Crystal	Functional	Oxidation potential vs. Li metal [V]	Reduction potential vs. Li [V]	Theoretical Li capacity of the first oxidation plateau [mAh/g]	First-step Li uptake capacity [mAh/g]
antifluorite lithium telluride	r2SCAN meta-GGA	1.79	0.00	379	0